Formula  Space group  System  Theory  Remark  Result
tetragonal Y4Rh3Au  P4/mmm, #123  -  r²SCAN  -  DOS at E_F with SOC 0.59 per eV per atom
La8Si5Bi  I-4  -  r²SCAN  -  ⟨ε_2^inter⟩ (800–2500 nm) 22
full-Heusler Fe2NbAl  -  T = 300 K  r²SCAN  -  frequency ω at which the normalized cumulative κ_L of 100 nm grains reaches 50% 170 cm^-1; frequency ω at which the normalized cumulative κ_L of 100 nm grains reaches 90% 283 cm^-1
monoclinic Sc2Mg3Ge  Pm, #6  -  r2SCAN+SOC  -  electronic density of states near the Fermi level (within about 0.2 eV) 0.825 states/eV per atom
rhombohedral Ba4Se3  R-3m, #166  -  r2SCAN+rVV10  -  ⟨q_Bader⟩(Ba) 1.24 e; ⟨q_Bader⟩(Se) -1.48 e
trigonal RbLiNpCl6  P-31c, #163  -  r2SCAN+U  -  mean atomic volume 32 Å3/atom
monoclinic Al2In2PAsSb2  Cm, #8  [100] axis strained uniaxially by -1.5%  HSE06  -  min. optical phonon freq. at Γ (imag. as negative) 40.04 cm^-1
monoclinic Cu(CO)(HSO4)  P2_1/c, #14  -  HSE06  -  calculated minimum direct energy gap 5.25 eV; calculated fundamental gap including spin–orbit effects 5.05 eV
VRh3 (110) (Pm-3m)/MgSc2S4 (110) (Fd-3m)  -  -  r2SCAN+rVV10 with HSE06 band edges  this method failed a lab check: a barrier's change between two metals on one substrate  E_c − E_F at the interface 0.30 eV; E_F − E_v at the interface 2.31 eV
tetragonal Cu3FeCr8Se16  P-4m2, #115  -  r²SCAN  -  number of 3d electrons per copper atom in filled states 9.7; E_F-referenced center of mass of the occupied Cu 3d partial DOS -2.13 eV; number of 3d electrons per iron atom in filled states 6.2; E_F-referenced center of mass of the occupied Fe 3d partial DOS -4.08 eV; number of 3d electrons per chromium atom in filled states 4.8; E_F-referenced center of mass of the occupied Cr 3d partial DOS -2.18 eV
tetragonal Fe5Al4Si  P4/mmm, #123  -  r²SCAN  -  mean atomic volume 12 Å3/atom
interface of Ge0.875Si0.125 with Ga0.875Al0.125As on a (110) Ge substrate  -  -  HSE06 with spin–orbit coupling  -  valence band offset E_v(Ge0.875Si0.125) − E_v(Ga0.875Al0.125As) 0.594 eV; calculated energy gap of Ge0.875Si0.125 0.767 eV; calculated energy gap of Ga0.875Al0.125As 1.440 eV
monoclinic Ac4N2Te2S  C2/m, #12  -  r2SCAN+rVV10  -  ⟨V_Bader⟩(Ac) 25.9 Å³; ⟨V_Bader⟩(N) 18.3 Å³; ⟨V_Bader⟩(Te) 46.5 Å³; ⟨V_Bader⟩(S) 29.2 Å³
PdSe6Br2  P-1  -  r2SCAN with spin–orbit coupling  The undoped crystal's own electrons and holes change the coefficient by 10 μV/K or more up to 10¹⁹ per cm³ at 900 K, and the second set's often at heavier doping and lower temperature too. Those values hang on the gap, and on giving electrons and holes the same relaxation time. r2SCAN usually makes a gap too narrow. HSE06 gives these bands a gap of 1.60 eV  S (undoped, 600 K) -212 uV/K; S (undoped, 900 K) -162 uV/K
monoclinic SrLaMnN4  P2_1/m, #11  -  r²SCAN  -  single-crystal elastic constant C46 -8.8 GPa
MgZnO2  Pmc21  (110) surface  r²SCAN  -  E_surf 1.3 J/m2
MoN (11-20) (P6_3mc)/ZnGa2O4 (111) (Fd-3m), fit 2  -  -  r2SCAN+rVV10 with HSE06 band edges  this method failed a lab check: a barrier's change between two metals on one substrate  E_c − E_F at the interface 0.795 eV; E_F − E_v at the interface 3.62 eV
LaNiPdGa  R3m  -  r²SCAN  -  single-crystal elastic constant C11 151 GPa; single-crystal elastic constant C12 70.4 GPa; single-crystal elastic constant C13 66.5 GPa; single-crystal elastic constant C33 115 GPa; single-crystal elastic constant C44 20.2 GPa; single-crystal elastic constant C14 -3.9 GPa
tetragonal manganese gallium selenide  I-4, #82  -  r²SCAN  -  E_f -0.8 eV/atom
monoclinic LaCuSe2  P2_1/c, #14  As_Se, 4e position (0.41, 0.11, 0.72), grown under conditions most conducive to this defect  r2SCAN with HSE06 band edges  further charges may be stable  defect formation enthalpy with the Fermi energy at midgap 0.75 eV
LiY2PtO6  P21/c  -  r²SCAN  -  mean atomic volume 11 Å3/atom
CaNi2(VO)2(PO4)4  Pmc21  -  r2SCAN+U  -  μ_Ni 1.68 Bohr magnetons
tetragonal Co3RuIr12  P4/mmm, #123  -  r²SCAN  -  net spin moment 0.0 Bohr magnetons per atom
monoclinic Ba2Sb2O5  P2_1/c, #14  -  r²SCAN  -  rms displacement of Ba along the a axis at 298 K 0.105 angstrom; root mean square displacement (RMSD) of Ba along the crystallographic b axis at 298 K 0.093 angstrom; rms displacement of Ba along c at 298 K 0.105 angstrom; rms displacement of Sb along the a axis at 298 K 0.088 angstrom; root mean square displacement (RMSD) of Sb along the crystallographic b axis at 298 K 0.088 angstrom; rms displacement of Sb along c at 298 K 0.099 angstrom